crystal  space group  functional  cell volume V [Å³]  number of formula units Z
C$_{17}$H$_{17}$N$_{3}$OS  P$\bar{1}$  r²SCAN+rVV10  726.2  2